Formula, Space group, Case, Theory, Volume [Å³/atom]
Li8ThO6, "R-3, no. 148", -, r²SCAN, 10
Nb7Ru, "Im-3m, no. 229", -, PBEsol, 17
Sc5O2, C2/c, -, r²SCAN, 17
Kr, "P6_3/mmc, no. 194", -, r²SCAN+D3(BJ), 46
Tl2PmDyS4, "P2/m, no. 10", -, r²SCAN+rVV10, 26
SrZnHf2N4, "Cmcm, no. 63", -, r²SCAN, 13
Cu3ZnGe, "P-1, no. 2", -, r²SCAN, 13
C10H12Cl2AgN4O2, "P-1, no. 2", external pressure of 1.5 GPa, HSE06+D3(BJ), 10
LiTaIrAl, "F-43m, no. 216", -, r²SCAN, 14
Cs2Al2Sb2O7, "P-3m1, no. 164", -, r²SCAN, 20
ScMgAgSn, "Pmmm, no. 47", -, r²SCAN, 21
PdRuBr6, "C2/m, no. 12", -, r²SCAN+rVV10, 27